First-principles data

According to r²SCAN, PdSbAs (space group No. 198) has a magnetic moment per formula unit of 0.00 μB.
At the r²SCAN level, Pd7Au4Cd (space group No. 2) shows a magnetic moment of 0.00 μB per formula unit.
According to r²SCAN, CoRhGa6 (space group Cmmm) has a magnetic moment of 0.00 μB/formula unit.
At the r²SCAN+U+rVV10 level, Cs3FeCl5 (space group No. 140) shows a total magnetic moment of 4.00 μB/formula unit.
According to r²SCAN, CaPb3S4 (space group No. 166) has a net magnetic moment of 0.00 μB/formula unit.
According to r²SCAN, Ca2Ag3AuZr2O8 (space group No. 3) has a magnetic moment of 0.00 μB per formula unit.
At the GGA-PBE level, FeCo7 (space group No. 25) (remark: another spin order may be lower) shows a magnetic moment of 13.57 μB per formula unit.
At the HSE06 level, CoIrF6 (space group No. 148) (remark: other calculations of this phase find no net moment) shows a total moment μ_tot of 4.0 μB per formula unit.